Crystal  Method  Ideal work of separation [J m⁻²]  Shortest interatomic distance across the interface [Å]  Interfacial dipole energy [eV]
β-In2S3 (001) deposited on tetragonal Ga2AsP (001) [zincblende (100)]  r2SCAN+rVV10  1.50  2.28  1.03